Computed values

Compound	Symmetry	Functional	Result
orthorhombic TiB2C2	Pnnm, No. 58	r2SCAN	volume of the conventional unit cell 76.50 Å³; number of atoms in the cell 10
tetragonal Ga2BiSb	I-42d, No. 122	HSE06+D3	volume of the conventional unit cell (Z = 4) 463.4 Å³
CsCl-type iron monoaluminide	-	BEEF-vdW	unit cell volume 24.34 Å³; number of formula units Z 1
half-Heusler MgNiBi	-	LDA	cell volume (12 atoms) 230.6 Å³
rhombohedral CdAlAsSe	R3m, No. 160	HSE06	volume of the unit cell (hexagonal axes) 305.4 Å³; number of formula units Z 3
cubic ZrMn2	Fd-3m, No. 227	PBEsol	unit-cell volume (24 atoms) 332.1 Å³
rhombohedral Pt2Sn5	R-3m, No. 166	PET-MAD-S 1.6 (machine-learned potential)	conventional cell volume (hexagonal axes) 503.3 Å³; number of atoms in the cell 21
orthorhombic Ca2AuZn	Amm2, No. 38	r2SCAN	unit cell volume (8 atoms) 204.8 Å³; volume per atom 25.60 Å³
cubic AcPt4Bi	F-43m, No. 216	r2SCAN+rVV10	unit cell volume (24 atoms) 478.6 Å³
Li2Pb	Cmcm	PBE	volume of the unit cell 243.5 Å³; number of atoms in the cell 12; volume per atom 20.29 Å³
orthorhombic NbMoTe4	Amm2, No. 38	rev-vdW-DF2	conventional cell volume (12 atoms) 311.6 Å³; volume per atom 25.96 Å³
rhombohedral CaPdAlGe	R3m, No. 160	PBEsol	unit cell volume (hexagonal axes, Z = 3) 245.8 Å³